Computed values

Ti₃Hf₂Si₄ in P2₁/c, monoclinic / DFT (r2SCAN) / cell volume (18 atoms) 286.2 Å³
Cu₃Rb₂S₄ in Fmmm, orthorhombic / SevenNet-0 (machine-learned potential) / unit cell volume (36 atoms) 865.5 Å³